TaRhW2 (P4/mmm) | DFT (PBEsol) | volume of the unit cell 62.89 Å³ | number of formula units Z 1
Ga₄PAs₂Sb (I4̄) | DFT (PBEsol) | volume of the unit cell 373.3 Å³ | number of atoms in the cell 16
LaCoO3 (Imma) | hybrid DFT (HSE06) | volume of the unit cell (20 atoms) 217.6 Å³
Ti₈Ni₂AgPd (I4/mmm) | DFT (r2SCAN) | volume of the unit cell 372.0 Å³ | number of atoms in the cell 24 | volume per atom 15.50 Å³